orthorhombic NaOH, free carriers (electrons)
functional: r2SCAN with spin–orbit coupling
Seebeck coefficient α for a doping density of 1e+18/cm³ at 600 K: -496 uV/K
Seebeck coefficient α for a doping density of 1e+19/cm³ at 600 K: -301 uV/K
Seebeck coefficient α for a doping density of 1e+20/cm³ at 600 K: -126 uV/K

BaP2 in P21/c, holes
functional: r2SCAN with spin–orbit coupling
remark: The undoped crystal's own electrons and holes change the coefficient by 10 μV/K or more up to 10¹⁸ per cm³ at 600 K and up to 10¹⁹ at 900 K, and the second set's often at heavier doping and lower temperature too. Those values hang on the gap, and on giving electrons and holes the same relaxation time. r2SCAN usually makes a gap too narrow. HSE06 gives these bands a gap of 1.12 eV
Seebeck coefficient α for a doping density of 1e+18/cm³ at 600 K: 678 uV/K
Seebeck coefficient α for a doping density of 1e+19/cm³ at 600 K: 491 uV/K
Seebeck coefficient α for a doping density of 1e+20/cm³ at 600 K: 301 uV/K
Seebeck coefficient α for a doping density of 1e+21/cm³ at 600 K: 139 uV/K

KB5O6(OH)4·2H2O in Aea2, holes
functional: HSE06 with spin–orbit coupling
remark: The holes are so heavy that they may hop rather than move in bands, which the calculation assumes
Seebeck coefficient α for a doping density of 1e+18/cm³ at 600 K: 758 uV/K
Seebeck coefficient α for a doping density of 1e+19/cm³ at 600 K: 560 uV/K
Seebeck coefficient α for a doping density of 1e+20/cm³ at 600 K: 361 uV/K
Seebeck coefficient α for a doping density of 1e+21/cm³ at 600 K: 159 uV/K

Ag1 Br2 Cs1 in Cmcm, No. 63, p-type transport
functional: r2SCAN with spin–orbit coupling
Seebeck coefficient α for a doping density of 1e+18/cm³ at 600 K: 722 uV/K
Seebeck coefficient α for a doping density of 1e+19/cm³ at 600 K: 523 uV/K
Seebeck coefficient α for a doping density of 1e+20/cm³ at 600 K: 325 uV/K
Seebeck coefficient α for a doping density of 1e+21/cm³ at 600 K: 129 uV/K

calcite (CaCO3), free carriers (electrons)
functional: HSE06 with spin–orbit coupling
Seebeck coefficient α for a doping density of 1e+18/cm³ at 600 K: -742 uV/K
Seebeck coefficient α for a doping density of 1e+19/cm³ at 600 K: -544 uV/K
Seebeck coefficient α for a doping density of 1e+20/cm³ at 600 K: -348 uV/K
Seebeck coefficient α for a doping density of 1e+21/cm³ at 600 K: -175 uV/K

ordered Hg0.25Cd0.75S in Pmn2_1, No. 31, free carriers (electrons)
functional: r2SCAN with spin–orbit coupling
Seebeck coefficient α for a doping density of 1e+18/cm³ at 600 K: -331 uV/K
Seebeck coefficient α for a doping density of 1e+19/cm³ at 600 K: -152 uV/K
Seebeck coefficient α for a doping density of 1e+20/cm³ at 600 K: -49 uV/K

Ba3 C1 F7 O3 Sc1 in Cmcm, No. 63, free carriers (electrons)
functional: HSE06 with spin–orbit coupling
remark: The electrons are so heavy that they may hop rather than move in bands, which the calculation assumes
Seebeck coefficient α for a doping density of 1e+18/cm³ at 600 K: -790 uV/K
Seebeck coefficient α for a doping density of 1e+19/cm³ at 600 K: -592 uV/K
Seebeck coefficient α for a doping density of 1e+20/cm³ at 600 K: -393 uV/K
Seebeck coefficient α for a doping density of 1e+21/cm³ at 600 K: -192 uV/K

La1 O3 Y1 in Imma, No. 74, free carriers (electrons)
functional: r2SCAN with spin–orbit coupling
Seebeck coefficient α for a doping density of 1e+18/cm³ at 600 K: -610 uV/K
Seebeck coefficient α for a doping density of 1e+19/cm³ at 600 K: -413 uV/K
Seebeck coefficient α for a doping density of 1e+20/cm³ at 600 K: -225 uV/K
Seebeck coefficient α for a doping density of 1e+21/cm³ at 600 K: -83 uV/K

O4 Sc4 Se3 in Amm2, No. 38, p-type transport
functional: HSE06 with spin–orbit coupling
Seebeck coefficient α for a doping density of 1e+18/cm³ at 600 K: 624 uV/K
Seebeck coefficient α for a doping density of 1e+19/cm³ at 600 K: 426 uV/K
Seebeck coefficient α for a doping density of 1e+20/cm³ at 600 K: 230 uV/K

Ge1 In1 S3 in P-31m, No. 162, free carriers (electrons)
functional: r2SCAN with spin–orbit coupling
Seebeck coefficient α for a doping density of 1e+18/cm³ at 600 K: -386 uV/K
Seebeck coefficient α for a doping density of 1e+19/cm³ at 600 K: -198 uV/K
Seebeck coefficient α for a doping density of 1e+20/cm³ at 600 K: -66 uV/K

Ag2 Ge1 Hg1 S3 Te1 in Cm, No. 8, free carriers (electrons)
functional: HSE06 with spin–orbit coupling
Seebeck coefficient α for a doping density of 1e+18/cm³ at 600 K: -343 uV/K
Seebeck coefficient α for a doping density of 1e+19/cm³ at 600 K: -162 uV/K
Seebeck coefficient α for a doping density of 1e+20/cm³ at 600 K: -56 uV/K

Bi2Si3O9 in P63/m, holes
functional: HSE06 with spin–orbit coupling
Seebeck coefficient α for a doping density of 1e+18/cm³ at 600 K: 674 uV/K
Seebeck coefficient α for a doping density of 1e+19/cm³ at 600 K: 476 uV/K
Seebeck coefficient α for a doping density of 1e+20/cm³ at 600 K: 282 uV/K
Seebeck coefficient α for a doping density of 1e+21/cm³ at 600 K: 115 uV/K